Q: What does DFT-r2SCAN give for Pr6Fe13Au intermetallic (space group I4/mcm)?
A: The mean atoms-in-molecules (AIM) basin volume for Pr is 25.1 Å^3, the mean atoms-in-molecules (AIM) basin volume for Fe is 15.0 Å^3 and the mean atoms-in-molecules (AIM) basin volume for Au is 36.2 Å^3.